Simulation summary

crystal, symmetry, method, result, measured
Sr₂Pb₂EuCu₃O₈, P4/mmm, DFT-HSE06, calculated lowest direct bandgap 1.96 eV, -
SrMnTi(PO₄)₃, Cc, DFT-HSE06, calculated lowest direct bandgap 2.77 eV, -
C₁₂H₈AgF₃N₂O₄S, P-1, DFT-HSE06, calculated lowest direct bandgap 3.26 eV; calculated fundamental gap including spin–orbit effects 3.23 eV, -
C₂H₆F₃NOSi, P2₁/c, DFT-HSE06, calculated lowest direct bandgap 7.58 eV; calculated fundamental gap including spin–orbit effects 7.55 eV, -
ScFe₂P, Fm-3m, DFT-HSE06, calculated lowest direct bandgap 1.66 eV, -
PbMgAl₂Mo₃O₁₁, P6₃mc, DFT-HSE06, calculated lowest direct bandgap 2.30 eV; calculated fundamental gap including spin–orbit effects 2.18 eV, -
Ga₂SiF₆, Fm-3m, DFT-HSE06, calculated lowest direct bandgap 5.46 eV; calculated fundamental gap including spin–orbit effects 5.46 eV, -
LiSi₃As₃, P6₃/m, DFT-HSE06, calculated lowest direct bandgap 1.84 eV, -
La₃TaO₇, Cmmm, DFT-r2SCAN, calculated lowest direct bandgap 4.26 eV; calculated fundamental gap including spin–orbit effects 3.99 eV, "La3TaO7 (orthorhombic weberite, Cmcm): band gap 4.6 eV"
CsLuCdTe3, Cmcm, DFT-HSE06, calculated lowest direct bandgap 2.31 eV; mass per unit volume 5.86 g/cm³; energy above the lowest-energy combination of other phases -8 meV atom⁻¹, "density 6.106 g/cm³ (orthorhombic, calculated from X-ray cell)"
LiInTeS₄, Imma, DFT-r2SCAN, calculated lowest direct bandgap 1.43 eV; calculated fundamental gap including spin–orbit effects 0.91 eV, -
AlTeBr, P2₁/c, DFT-HSE06, calculated lowest direct bandgap 3.62 eV; calculated fundamental gap including spin–orbit effects 3.45 eV; calculated minimum direct band gap with spin-orbit coupling 3.45 eV, -
Cs₃Gd(PO₄)₂, P2₁, DFT-HSE06, calculated lowest direct bandgap 6.18 eV, -
ScMoO₄, P-1, DFT-HSE06, calculated lowest direct bandgap 1.91 eV, -
C₄HN₅, P2₁/c, r2SCAN+rVV10, calculated lowest direct bandgap 4.19 eV, -
Sr2ZnReO6, P21/c, DFT-HSE06, calculated lowest direct bandgap 1.19 eV, -
CrP₄O₁₂, C2/c, DFT-HSE06, calculated lowest direct bandgap 0.74 eV, -
SbOF₃, Imma, r2SCAN+rVV10, calculated lowest direct bandgap 2.75 eV; calculated fundamental gap including spin–orbit effects 2.76 eV, -
Cd2PAt, I-42d, DFT-HSE06, calculated lowest direct bandgap 1.50 eV; calculated fundamental gap including spin–orbit effects 1.06 eV; calculated minimum direct band gap with spin-orbit coupling 1.06 eV, -
Hf₂SnO₅, P2₁/c, r2SCAN+rVV10, calculated lowest direct bandgap 2.56 eV, -
AgIn3P2Te2, P-4m2, DFT-HSE06, calculated lowest direct bandgap 0.73 eV; calculated fundamental gap including spin–orbit effects 0.57 eV, -
BiMg₂CrO₆, Cmcm, DFT-HSE06, calculated lowest direct bandgap 1.90 eV; calculated fundamental gap including spin–orbit effects 1.87 eV, -
Cs3Mo2O6F3, P63/mmc, DFT-HSE06, calculated lowest direct bandgap 5.70 eV; calculated fundamental gap including spin–orbit effects 5.69 eV, -
LaY₂O₃(OH)Se, R-3m, optB86b-vdW, calculated lowest direct bandgap 2.20 eV, -